Simulation summary

alpha-zinc pyrovanadate
functional: r²SCAN, quasi-harmonic to first order
r²SCAN linear thermal expansion coefficient α_c at room temperature: 1.7 10⁻⁶/K